Simulation summary

Ta<sub>4</sub>W<sub>5</sub>Mo<sub>4</sub> (C2/m); r²SCAN; unit cell volume 425.1 Å³; number of formula units Z 2
1T-SnSe<sub>2</sub>; r2SCAN+rVV10; volume of the unit cell 79.23 Å³; number of formula units Z 1; volume per atom 26.41 Å³
In<sub>3</sub>AlAs<sub>4</sub> (Pm); PET-OMat-S+D3(BJ) (machine-learned potential); cell volume V (8 atoms) 215.8 Å³
chalcopyrite CuAlSe<sub>2</sub> (I-42d); PET-OMAD-S (machine-learned potential); unit cell volume (16 atoms) 340.7 Å³; volume per atom 21.29 Å³